First-principles data

crystal; theory; interlayer adhesion energy [meV/Å^2]; interface spacing [angstrom]; interfacial dipole shift [eV]
CdCl2 on GaGeTe; r2SCAN+rVV10; 10.3; 3.65; -0.0119